First-principles data

## cubic NbSr6O8 in Fm-3m
HSE06 results
maximum absolute local magnetic moment on Nb (atomic-sphere integration): 0.46 Bohr magnetons

## monoclinic Fe4LaCa3O12 in Pm
HSE06 results
maximum absolute local magnetic moment on Fe (atomic-sphere integration): 3.79 Bohr magnetons
maximum absolute local magnetic moment on O (atomic-sphere integration): 0.11 Bohr magnetons

## trigonal Cr3SCl7 in P3m1
HSE06 results
maximum absolute local magnetic moment on Cr (atomic-sphere integration): 2.81 Bohr magnetons
maximum absolute local magnetic moment on S (atomic-sphere integration): 0.18 Bohr magnetons

## trigonal InFeAg2O4 in P-3m1
HSE06 results
maximum absolute local magnetic moment on Fe (atomic-sphere integration): 4.08 Bohr magnetons

## CsHgF4 in C2/c
HSE06 results
maximum absolute local magnetic moment on Hg (atomic-sphere integration): 0.35 Bohr magnetons
maximum absolute local magnetic moment on F (atomic-sphere integration): 0.17 Bohr magnetons

## tetragonal NiMg2F6 in P42/mnm
HSE06 results
maximum absolute local magnetic moment on Ni (atomic-sphere integration): 1.77 Bohr magnetons

## tetragonal Cs4IO5 in I4
HSE06 results
maximum absolute local magnetic moment on O (atomic-sphere integration): 0.17 Bohr magnetons

## orthorhombic IrMnO4 in Cmmm
HSE06 results
maximum absolute local magnetic moment on Mn (atomic-sphere integration): 3.12 Bohr magnetons
maximum absolute local magnetic moment on Ir (atomic-sphere integration): 0.67 Bohr magnetons
maximum absolute local magnetic moment on O (atomic-sphere integration): 0.18 Bohr magnetons

## monoclinic RhCo3As4 in Pm
HSE06 results
maximum absolute local magnetic moment on Co (atomic-sphere integration): 1.59 Bohr magnetons

## cubic Fe3MnSr4O12 in Im-3m
HSE06 results
maximum absolute local magnetic moment on Fe (atomic-sphere integration): 3.51 Bohr magnetons
maximum absolute local magnetic moment on Mn (atomic-sphere integration): 2.90 Bohr magnetons

## triclinic Ti6Bi7CaO24 in P1
HSE06 results
maximum absolute local magnetic moment on O (atomic-sphere integration): 0.20 Bohr magnetons
maximum absolute local magnetic moment on Bi (atomic-sphere integration): 0.11 Bohr magnetons

## Ni2Mn3O8 in Pmn21
HSE06 results
maximum absolute local magnetic moment on Mn (atomic-sphere integration): 2.62 Bohr magnetons
maximum absolute local magnetic moment on Ni (atomic-sphere integration): 1.70 Bohr magnetons
maximum absolute local magnetic moment on O (atomic-sphere integration): 0.11 Bohr magnetons

## triclinic C6H20CuN4O6 in P-1
HSE06 results
maximum absolute local magnetic moment on Cu (atomic-sphere integration): 0.70 Bohr magnetons

## double perovskite ReMnSr2O6
HSE06 results
maximum absolute local magnetic moment on Mn (atomic-sphere integration): 4.16 Bohr magnetons
maximum absolute local magnetic moment on Re (atomic-sphere integration): 0.38 Bohr magnetons

## rhombohedral IrTi3Te6 in R-3
HSE06 results
maximum absolute local magnetic moment on Ti (atomic-sphere integration): 0.83 Bohr magnetons

## orthorhombic Cr2Ca2O5 in Ima2
HSE06 results
maximum absolute local magnetic moment on Cr (atomic-sphere integration): 2.38 Bohr magnetons

## trigonal CeBaNaCl6 in P-31c
HSE06 results
maximum absolute local magnetic moment on Ce (atomic-sphere integration): 0.98 Bohr magnetons

## tetragonal Co2Na4Rb2O5 in P42/mnm
HSE06 results
maximum absolute local magnetic moment on Co (atomic-sphere integration): 2.37 Bohr magnetons
maximum absolute local magnetic moment on O (atomic-sphere integration): 0.16 Bohr magnetons

## rhombohedral calcium iridate in R-3
HSE06 results
maximum absolute local magnetic moment on Ir (atomic-sphere integration): 0.47 Bohr magnetons
maximum absolute local magnetic moment on O (atomic-sphere integration): 0.11 Bohr magnetons

## monoclinic RhNi2Sb in C2/m
HSE06 results
maximum absolute local magnetic moment on Ni (atomic-sphere integration): 0.96 Bohr magnetons
maximum absolute local magnetic moment on Rh (atomic-sphere integration): 0.17 Bohr magnetons

## rhombohedral Be2Fr3F8 in R-3m
HSE06 results
maximum absolute local magnetic moment on F (atomic-sphere integration): 0.11 Bohr magnetons

## monoclinic Y3CeN4 in P2/c
HSE06 results
maximum absolute local magnetic moment on Ce (atomic-sphere integration): 0.77 Bohr magnetons

## rhombohedral TiCr3Li3O8 in R-3m
HSE06 results
maximum absolute local magnetic moment on Cr (atomic-sphere integration): 2.46 Bohr magnetons

## orthorhombic MnGdCsO3 in Cmcm
HSE06 results
maximum absolute local magnetic moment on Gd (atomic-sphere integration): 6.87 Bohr magnetons
maximum absolute local magnetic moment on Mn (atomic-sphere integration): 3.84 Bohr magnetons
maximum absolute local magnetic moment on O (atomic-sphere integration): 0.13 Bohr magnetons

## triclinic PuNiLa2O8 in P-1
HSE06 results
maximum absolute local magnetic moment on Pu (atomic-sphere integration): 1.13 Bohr magnetons
maximum absolute local magnetic moment on Ni (atomic-sphere integration): 0.85 Bohr magnetons

## orthorhombic PdSrRbF6 in Imma
HSE06 results
maximum absolute local magnetic moment on Pd (atomic-sphere integration): 0.62 Bohr magnetons

## Ga2CrMoO6 in C2/c
HSE06 results
maximum absolute local magnetic moment on Cr (atomic-sphere integration): 2.42 Bohr magnetons
maximum absolute local magnetic moment on Mo (atomic-sphere integration): 1.75 Bohr magnetons

## Y4Mo4O11 in Pbam
HSE06 results
maximum absolute local magnetic moment on Mo (atomic-sphere integration): 0.96 Bohr magnetons

## monoclinic PtCu2Ho2Ba3O10 in C2/m
HSE06 results
remark: 4f moments left out
maximum absolute local magnetic moment on Cu (atomic-sphere integration): 0.69 Bohr magnetons

## Ba2Cu2P2Te2O13 in C2/c
HSE06 results
maximum absolute local magnetic moment on Cu (atomic-sphere integration): 0.77 Bohr magnetons

## triclinic CrLiBO3 in P-1
HSE06 results
maximum absolute local magnetic moment on Cr (atomic-sphere integration): 3.12 Bohr magnetons

## MnAsO4 in Pnc2
HSE06 results
maximum absolute local magnetic moment on Mn (atomic-sphere integration): 3.35 Bohr magnetons